Ca₂MnRhO₆ (C2/m) by DFT-HSE06 => calculated smallest direct gap 1.00 eV
SbS₂F₆ (P2₁/c) by DFT-HSE06 => calculated smallest direct gap 3.19 eV
PtS (platinum(II) sulfide) (P4₂/m) by DFT-HSE06 => calculated smallest direct gap 1.36 eV, calculated E_g^SOC 1.19 eV, calculated E_g^dir (with SOC) 1.19 eV [expt.: PtS (P42/mmc): optical gap = 0.8 eV (300 K, direct); PtS (tetragonal, B17, P42/mmc): band gap = 0.64 eV (polycrystal, thermal gap, p-type)]
BaY₃F₁₁ (Pmma) by DFT-HSE06 => calculated smallest direct gap 7.86 eV, calculated E_g^SOC 7.71 eV
Pu₃O₅N (C2/c) by DFT-HSE06 => calculated smallest direct gap 0.72 eV
GeSe₂ (germanium diselenide) (Ibam) by GW (G0W0@r²SCAN) => calculated smallest direct gap 2.50 eV, quasiparticle residue at the top of the valence band 0.77, quasiparticle weight at the conduction band minimum 0.79, calculated E_g^SOC 2.28 eV, calculated E_g^dir (with SOC) 2.50 eV [expt.: GeSe2 (P21/c): band gap = 2.5 eV (crystalline); GeSe2 (amorphous): optical gap = 2.18 eV (298 K, Tauc gap)]
Rb₂Hg₂CrBr₄ (I4/mmm) by DFT-HSE06 => calculated smallest direct gap 2.02 eV, calculated E_g^SOC 1.87 eV
Cu₂Co₃O₅ (Pc) by r²SCAN+U => calculated smallest direct gap 1.62 eV
Rb₂Pt(CO₃)₂ (C2/m) by DFT-HSE06 => calculated smallest direct gap 3.19 eV, calculated E_g^SOC 3.22 eV, calculated E_g^dir (with SOC) 3.24 eV
cubic double perovskite La₂CoFeO₆ by r²SCAN+U => calculated smallest direct gap 2.67 eV
Bi3O4Cl (C2/c) by HSE06, corrected for spin-orbit coupling => calculated smallest direct gap 3.44 eV
Rb₂Nb₃Cl₉ (C2/m) by DFT-HSE06 => calculated smallest direct gap 1.59 eV
CaScIrO₆ (P-31c) by DFT-HSE06 => calculated smallest direct gap 0.39 eV
Ag2Al2Se3S (C2) by GW (G0W0@r²SCAN) => calculated smallest direct gap 2.81 eV, quasiparticle residue at the top of the valence band 0.77, quasiparticle weight at the conduction band minimum 0.81, calculated E_g^SOC 2.78 eV, calculated E_g^dir (with SOC) 2.78 eV
ZnBe2Se3 (Cc) by DFT-HSE06 => calculated smallest direct gap 3.83 eV
HfVO₄ (P2/c) by DFT-HSE06 => calculated smallest direct gap 2.94 eV, calculated E_g^SOC 2.79 eV
Li2MoO3(TeO3) (P21/c), on the r2SCAN structure by HISS => calculated smallest direct gap 4.91 eV
NdCr(BO₃)₂ (R-3) by DFT-HSE06 (remark: 4f levels left out) => calculated smallest direct gap 5.11 eV
NaLiTlCl₃ (P2₁/m) by DFT-HSE06 => calculated smallest direct gap 5.08 eV, calculated E_g^SOC 4.80 eV, calculated E_g^dir (with SOC) 4.83 eV
CsRbTiS₃ (C2/m) by r²SCAN+rVV10 => calculated smallest direct gap 1.77 eV
Zn₃Ga₂(SeO₃)₆ (P2₁/c) by DFT-r2SCAN => calculated smallest direct gap 4.60 eV
AgAlSeS (I2₁2₁2₁) by GW (G0W0@r²SCAN) => calculated smallest direct gap 3.04 eV, quasiparticle residue at the top of the valence band 0.77, quasiparticle weight at the conduction band minimum 0.81, calculated E_g^SOC 2.96 eV, calculated E_g^dir (with SOC) 3.02 eV
AgHg₂BSe₄ (I-4) by DFT-HSE06 => calculated smallest direct gap 0.65 eV, calculated E_g^SOC 0.55 eV, mass density 7.20 g/cm³, signed distance to the hull of all other phases (positive above) 44 meV per atom
Li₂InGaTe₄ (I-4) by DFT-HSE06 => calculated smallest direct gap 2.47 eV, calculated E_g^SOC 2.18 eV, calculated E_g^dir (with SOC) 2.18 eV